Calculated properties

Crystal	Symmetry	Functional	Harmonic heat capacity at 298 K by a learned potential [J/(mol K)]
Ga1 Nb1 O6 W1	P2₁, monoclinic	PET-MAD, harmonic, at constant volume, on a structure that the potential relaxed and DFT didn't	167.4